Computed values

Na3La2YSe6 in C2/m
functional: HSE06
computed Eg (direct): 2.90 eV
computed band gap including spin-orbit coupling: 2.68 eV

orthorhombic TiIrSi in Pnma, under an applied pressure of 15 GPa
functional: r2SCAN
cell length a: 6.113 angstrom
unit-cell parameter b: 3.780 angstrom
unit-cell edge length c: 7.103 angstrom
crystal density: 10.85 g/cm^3
average nearest-neighbor distance ⟨dNN⟩: 2.433 angstrom
d_min(Si–first shell): 2.334 angstrom

tetragonal V2Fe3Al in P4/mmm
functional: PET-OMat-S (machine-learned potential)
second-order elastic constant C44: 98.54 GPa
Poisson's ratio (Hill): 0.287
polycrystalline longitudinal sound velocity: 6.653 km s⁻¹
aggregate shear-wave velocity VS: 3.635 km s⁻¹
θD from the mean sound velocity: 530.5 K

monoclinic YMnW2O8 in Pc
functional: r2SCAN+U
shear modulus: 48 GPa
Young's modulus: 129 GPa

triclinic C6H15F4NS in P-1
functional: r2SCAN+rVV10
magnitude of CQ(S): 22.4 MHz
frequency of the uppermost S NQR line: 11.3 MHz

tetragonal AgRuO4 in I4_1/a
functional: r2SCAN
phonon free energy Fph(50 K): 58 meV/atom
phonon free energy Fph(100 K): 55 meV/atom
phonon free energy Fph(200 K): 39 meV/atom
phonon free energy Fph(298 K): 15 meV/atom
phonon free energy Fph(600 K): -95 meV/atom
phonon free energy Fph(1000 K): -298 meV/atom

trigonal Ba3Zn3(TeO6)(PO4)2 in P321
functional: r2SCAN shifted to the HSE06 gap
long-wavelength index of refraction: 1.74
high-frequency dielectric constant ε∞: 3.03
refractive index n (λ = 589 nm): 1.76
long-wavelength birefringence: 0.008
birefringence at 589 nm: 0.008
Vd: 56

monoclinic In2AlAsSe3 in Cm
functional: r2SCAN + SOC
remark: The undoped crystal's own electrons and holes change the coefficient by 10 μV/K or more up to 10¹⁸ per cm³ at 900 K, and the second set's often at heavier doping and lower temperature too. Those values hang on the gap, and on giving electrons and holes the same relaxation time. r2SCAN usually makes a gap too narrow. HSE06 gives these bands a gap of 1.36 eV
intrinsic S at T = 600 K (DOS scattering model): -744 uV/K
intrinsic S at T = 900 K (DOS scattering model): -488 uV/K

triclinic CuWO4, Cu-site Ir (Ir_{Cu}), 1/4 substitution
functional: r2SCAN
remark: not the ground state
near-Fermi-level density of states (DOS, window half-width ≈ 0.4 eV): 0.201 states/eV per atom
electron spin polarization in an energy window around EF: -86.92 %
total magnetization of the cell: 2 μ_B
maximum spin magnetic moment on a single atom: 0.571 μ_B

orthorhombic MgHgSi2As4 in Ama2
functional: PBEsol
formation energy: -0.06 eV/atom

triclinic CsInBr3 in P-1
functional: r2SCAN+rVV10
elastic stiffness C24: 3.3 GPa
elastic stiffness C25: 0.4 GPa
elastic stiffness C26: -1.7 GPa
elastic stiffness C34: 3.4 GPa
elastic stiffness C35: 2.3 GPa
elastic stiffness C36: 0.9 GPa

tetragonal BaRuRhAs2 in I-4m2
functional: r2SCAN
Re εr at 633 nm wavelength: 3.2
imaginary part of the dielectric constant at a wavelength of 633 nm: 16

Ta4SiC2 in Cmcm
functional: r2SCAN
ρ(300 K) for 8 nm × 8 nm wire from r2SCAN: 69.2 μΩ-cm

CaMgSi in Pnma, Ca vacancy, in the growth that favours it most
functional: r2SCAN with HSE06 band edges
defect formation energy with EF halfway between the VBM and CBM: 1.31 eV

monoclinic Ag4HgGe2S7 in Cc
functional: r2SCAN
elastic stiffness C11: 79.7 GPa
elastic stiffness C12: 40.0 GPa
elastic stiffness C13: 48.1 GPa
elastic stiffness C22: 61.7 GPa
elastic stiffness C23: 39.7 GPa
elastic stiffness C33: 76.1 GPa

tetragonal WPtNi2Ge2 in P4mm
functional: HSE06
computed energy band gap: 0.00 eV